Calculated properties

r2SCAN gives orthorhombic TaIrPd2 (space group Amm2) a cell volume V (16 atoms) of 240.8 Å³.
rev-vdW-DF2 gives Se (space group P3121) a unit cell volume (3 atoms) of 75.64 Å³ and a volume per atom of 25.21 Å³.
r2SCAN+rVV10 predicts that Sn5O8 (space group P21/c) has a unit-cell volume (Z = 2) of 368.9 Å³.
PET-OMat-S (machine-learned potential) predicts that hexagonal CoCuAl6 (space group P-6m2) has a volume of the conventional unit cell (8 atoms) of 119.2 Å³ and a volume per atom of 14.90 Å³.
PBE gives rhombohedral CuZn4O5 (space group R3m) a cell volume V (hexagonal axes) of 367.9 Å³ and a number of formula units Z of 3.
r2SCAN+rVV10 gives orthorhombic Ce2OSBr2 (space group Pmc2_1) a cell volume of 312.4 Å³ and a number of atoms in the cell of 12.
LDA predicts that AlGaP2 (space group Pmn21) has a volume of the conventional unit cell of 167.2 Å³ and a number of atoms in the cell of 8.
EAM (force field) gives orthorhombic W3Ag (space group Cmmm) a volume of the conventional unit cell (Z = 2) of 132.6 Å³.